Simulation summary

r2SCAN+rVV10 run on Al2HgPoTe3 in Cm, no. 8 finished: volume of the conventional unit cell = 459.8 Å³, number of atoms in the cell = 14
r2SCAN run on AlScCu2O4 in R-3m, no. 166 finished: cell volume V (hexagonal axes) = 545.4 Å³, number of atoms in the cell = 48, volume per atom = 11.36 Å³
r2SCAN run on SnAg2Br4Cl2 in I4/mmm, no. 139 finished: unit cell volume = 488.7 Å³, number of formula units Z = 2
r2SCAN+rVV10 run on antiperovskite CdNi3N finished: cell volume V = 55.00 Å³, number of formula units Z = 1, volume per atom = 11.00 Å³
r2SCAN run on GaBiO3 in Cm, no. 8 finished: cell volume V (Z = 2) = 130.3 Å³, volume per atom = 13.03 Å³
r2SCAN run on Ni14MnGe in P4/mmm, no. 123 finished: conventional cell volume (Z = 1) = 173.4 Å³
SevenNet-l3i5 (machine-learned potential) run on ZnMg3O4 in C2/m, no. 12 finished: volume of the conventional unit cell = 156.6 Å³, number of formula units Z = 2
PBEsol run on Ti5GaInSb7 in R3m, no. 160 finished: unit cell volume (hexagonal axes, Z = 3) = 1033 Å³
LDA run on double perovskite NbYBa2O6 finished: unit-cell volume = 579.9 Å³, number of formula units Z = 4, volume per atom = 14.50 Å³
r2SCAN run on Pt4BeS5 in P4_2/m, no. 84 finished: unit cell volume (20 atoms) = 362.0 Å³
r2SCAN+D3(BJ) run on CS2 in R-3c, no. 167 finished: unit cell volume (hexagonal axes) = 1888 Å³, number of formula units Z = 24, volume per atom = 26.22 Å³
r2SCAN run on orthorhombic Mo3In2O12 finished: unit cell volume (68 atoms) = 1261 Å³, volume per atom = 18.54 Å³
r2SCAN+rVV10 run on AlIn5P6 in P3m1, no. 156 finished: unit cell volume = 295.2 Å³, number of formula units Z = 1
r2SCAN run on Nb4Ca2SrNaO12 in Pm, no. 6 finished: volume of the unit cell (20 atoms) = 247.2 Å³
PBEsol run on body-centered cubic Ag finished: unit cell volume (2 atoms) = 33.48 Å³
SevenNet-l3i5 (machine-learned potential) run on Ba4SSe3 in R-3m, no. 166 finished: volume of the conventional unit cell (hexagonal axes) = 874.9 Å³, number of formula units Z = 3